Calculated properties

crystal; space group; case; theory; remark; result
CdF6Hf; Fm-3m, cubic; -; HSE06+BSE; -; "binding energy E_b of the lowest-energy direct exciton 2.269 eV; spectral position of the lowest-energy bright exciton 6.677 eV; BSE refractive index at 589 nm 1.504"
Ga2SeTe; Pm, monoclinic; -; rVV10; -; E_f -0.43 eV/atom
P-31m Ta2N(11-2-1)/P-3m1 AgScSe2(10-12) interface; -; -; r2SCAN+rVV10; -; "minimum atom–atom distance between film and substrate 2.23 angstrom; interfacial dipole 0.09 eV"
alpha-magnesium dihydride; P42/mnm, tetragonal; -; PBE+D3; -; theoretical energy gap 3.75 eV
Cu2GaTi3; P4/mmm, tetragonal; -; r²SCAN; -; "Ga quadrupolar coupling constant C_Q (absolute value) 34.7 MHz; highest pure quadrupole resonance frequency of gallium 17.4 MHz"
Pm-3m YAg(110)/Pnma SrV2O6(101) interface; -; -; r2SCAN+rVV10; this method failed a lab check: work of separation; ideal work of separation 2.74 J/m²
P63mc MoN(10-10)/I-4 ZnGa2Te4(100) interface; -; -; r2SCAN+rVV10; this method failed a lab check: work of separation; ideal work of separation 1.03 J/m²
AgPuI4; P2/m; -; r2SCAN+rVV10 shifted to the HSE06 gap; -; "n(0) 2.14; optical dielectric constant 4.58; real refractive index (589 nm) 2.26; optical birefringence (λ → ∞) 0.064; Δn at 589 nm 0.078; threshold energy for direct absorption of 1 per micrometer 2.37 eV"
Cl6CsTlZn2; C2/c, monoclinic; -; r2SCAN+rVV10; -; "cesium electric field gradient (V_zz) 4.28 ×10²¹ V/m²; Cs quadrupolar asymmetry parameter η_Q 0.37; Cs quadrupolar coupling constant C_Q (absolute value) 0.355 MHz; highest pure quadrupole resonance frequency of cesium 0.075 MHz; thallium electric field gradient (V_zz) 6.58 ×10²¹ V/m²; Tl quadrupolar asymmetry parameter η_Q 0.43"
As3Ni4Si; P-6m2, hexagonal; -; PET-OMat-S (machine-learned potential); -; lowest Γ-point phonon frequency excluding acoustic modes (imaginary reported as negative) 83.90 cm-1
Ca2AlTiO5; Cc; -; r2SCAN+U shifted to the HSE06 gap; -; "n(0) 1.92; optical dielectric constant 3.68; real refractive index (589 nm) 2.04; optical birefringence (λ → ∞) 0.142; Δn at 589 nm 0.264; threshold energy for direct absorption of 1 per micrometer 2.46 eV"
hafnium(IV) oxide; Pca21, orthorhombic; titanium–magnesium complex (Ti_Hf–Mg_Hf); PBE0; Mg_Hf–Ti_Hf(-4) may not be converged; complex binding energy ((Mg_Hf-Ti_Hf)′′′′ formed from Mg_Hf′′ + Ti_Hf′′, energy cost of separating the pair) -0.58 eV